Calculated properties

r²SCAN predicts that KBiSiO<sub>5</sub> (P321, #150) has a cell volume (16 atoms) of 222.2 Å³. DFT-LDA predicts that Pb2TiSnO6 (Pmm2) has a cell volume of 127.3 Å³, a number of atoms in the cell of 10 and a volume per atom of 12.73 Å³. GGA-PBE gives Sn<sub>2</sub>LaNbO<sub>6</sub> (C2/m, #12) a cell volume of 318.6 Å³ and a number of formula units Z of 2. SCAN gives AuCl<sub>3</sub> (P2<sub>1</sub>/c, #14) a cell volume of 436.8 Å³ and a number of formula units Z of 4. SevenNet-0 (machine-learned potential) predicts that Li<sub>2</sub>HfMoO<sub>6</sub> (R-3, #148) has a cell volume (hexagonal axes) of 332.6 Å³, a number of formula units Z of 3 and a volume per atom of 11.09 Å³. r2SCANh predicts that LiInW<sub>2</sub>O<sub>8</sub> (P2, #3) has a cell volume (Z = 1) of 138.0 Å³. revPBE+D3 gives α-BiF<sub>3</sub> a cell volume (Z = 4) of 196.1 Å³ and a volume per atom of 12.26 Å³. GGA-PBEsol gives rock-salt HfN a cell volume of 90.93 Å³ and a number of atoms in the cell of 8. MACE-MPA-0 (machine-learned potential) predicts that Ni2PdPt3Sb6 (R-3) has a cell volume (hexagonal axes) of 724.5 Å³, a number of atoms in the cell of 36 and a volume per atom of 20.12 Å³. r²SCAN predicts that NdCr2Fe2Al8 (Fmmm) has a cell volume of 820.6 Å³ and a number of formula units Z of 4. MACE-MPA-0 (machine-learned potential) gives PbSi<sub>6</sub>C (P-42m, #111) (remark: doubtful: it relaxed to a cell whose proportions differ from the given one's by over 8%) a cell volume (8 atoms) of 152.9 Å³ and a volume per atom of 19.11 Å³. rev-vdW-DF2 predicts that ulexite (NaCaB<sub>5</sub>O<sub>6</sub>(OH)<sub>6</sub>·5H<sub>2</sub>O) has a cell volume of 670.4 Å³ and a number of atoms in the cell of 80. GGA-PBEsol predicts that YHfCoAs2 (P63mc) has a cell volume (10 atoms) of 182.0 Å³ and a volume per atom of 18.20 Å³. HSE predicts that LiAlO<sub>2</sub> (I4<sub>1</sub>/amd, #141) has a cell volume (16 atoms) of 123.8 Å³ and a volume per atom of 7.740 Å³. GGA-PBEsol predicts that Be3Cd3SeTe5 (P3m1) has a cell volume (12 atoms) of 322.8 Å³ and a volume per atom of 26.90 Å³. r²SCAN gives Zr<sub>2</sub>V<sub>3</sub>Bi (P6<sub>3</sub>/mmc, #194) a cell volume (Z = 2) of 226.7 Å³. MACE-MPA-0+D3(BJ) (machine-learned potential) predicts that Zr<sub>3</sub>TiO<sub>8</sub> (Amm2, #38) has a cell volume of 268.6 Å³ and a number of formula units Z of 2. PET-MAD-S 1.6 (machine-learned potential) gives Ag2Al2S3Te (C2) a cell volume of 373.4 Å³, a number of formula units Z of 2 and a volume per atom of 23.34 Å³. GGA-PBEsol predicts that Na2CaZnF6 (Fm-3m) has a cell volume of 582.4 Å³, a number of atoms in the cell of 40 and a volume per atom of 14.56 Å³. r²SCAN gives TiNbCrMn (F-43m, #216) a cell volume of 229.0 Å³, a number of atoms in the cell of 16 and a volume per atom of 14.31 Å³. r²SCAN gives BaMgGe (P4/nmm) a cell volume of 172.7 Å³ and a number of formula units Z of 2. PET-OMat-S (machine-learned potential) predicts that Ba2Ir2AlIn7 (P2/m) has a cell volume of 305.6 Å³ and a number of atoms in the cell of 12. r²SCAN gives Y<sub>2</sub>InN (P6<sub>3</sub>/mmc, #194) a cell volume (Z = 2) of 169.9 Å³. r²SCAN gives W<sub>3</sub>P<sub>2</sub>N (R32, #155) a cell volume (hexagonal axes, Z = 3) of 236.6 Å³.